DFT results

1. ordered In0.25Ga0.75Sb0.75As0.25 (space group Pmn2_1): DFT-HSE06 cell volume V (16 atoms) 459.2 Å³
2. AlRu4TiGe2 (space group I4/mmm): DFT-r2SCAN cell volume V 216.6 Å³, number of formula units Z 2
3. Mn3S4 (space group Fd-3m): PET-OMat-S (machine-learned potential) (remark: not the ground state) cell volume V 1043 Å³, number of formula units Z 8
4. Ruddlesden-Popper strontium orthotitanate: DFT-HSE06 cell volume V (14 atoms) 189.0 Å³